With MACE-MPA-0 (machine-learned potential), we obtain for CN₃Ti₄ [P2/c] (remark: without LO-TO splitting) a highest Γ-point phonon frequency of 677 cm^-1.